Computed values

| crystal | symmetry | system | measured | theory | calculated lowest direct bandgap [eV] |
|---|---|---|---|---|---|
| zinc-blende CdSe | F-43m | - | band gap = 1.7 eV (sphalerite, 300 K, direct) | HSE06 | 1.235 |
| zinc-blende SiC | - | +2% uniaxial deformation along [110] | unstrained SiC (3C, F-43m): smallest direct gap = 6.0 eV (298 K) | GW (G0W0@PBE) | 5.438 |
| tetragonal CdSO4 | I-4 | - | - | HSE06@PBE | 5.959 |
| tetragonal Ca3BN3 | P4/mmm | - | - | HSE06@PBE | 1.637 |